crystal, symmetry, method, result
TaCoSi, Pnma, r2SCAN, unit cell volume 156.4 Å³; number of formula units Z 4
CsCl-type LaCd, Pm-3m, r2SCAN, unit cell volume (Z = 1) 60.74 Å³
NbIr, Pmma, r2SCAN, volume of the conventional unit cell 190.5 Å³; number of atoms in the cell 12; volume per atom 15.88 Å³
ThOF2, Pmmn, SCAN, cell volume 100.2 Å³; number of formula units Z 2
La2SnI2, R-3m, vdW-DF3-opt2, "cell volume (hexagonal axes, 15 atoms) 588.6 Å³"
D022 Ni3Al, -, r2SCAN, unit cell volume (8 atoms) 88.24 Å³
Ca3ZnAl3Ge2, P-62m, r2SCAN, unit cell volume 187.1 Å³; number of formula units Z 1
FeRhPtNi, Pmmm, SevenNet-0 (machine-learned potential), volume of the unit cell (4 atoms) 52.47 Å³
In3Al2AsN2P2, Cm, PBEsol, unit cell volume (20 atoms) 381.3 Å³
Cs2BaSi4, Ima2, PET-OMat-S (machine-learned potential), volume of the unit cell 2014 Å³; number of formula units Z 8
FrUTaO6, P2_1, PBEsol, volume of the conventional unit cell 628.2 Å³; number of atoms in the cell 36
InSnBi, F-43m, SOGGA, unit cell volume 384.8 Å³; number of formula units Z 4
YAgAl, P-62m, HSE12s, cell volume (Z = 3) 193.9 Å³
Rb3Ca2F7, I4/mmm, r2SCAN+rVV10, unit-cell volume 442.1 Å³; number of atoms in the cell 24; volume per atom 18.42 Å³
LaCl2I, R-3m, PET-OMAD-S+D3(BJ) (machine-learned potential), unit-cell volume (hexagonal axes) 681.2 Å³; number of formula units Z 6
Nb3WO8, Cmmm, LDA, unit cell volume (Z = 2) 271.2 Å³; volume per atom 11.30 Å³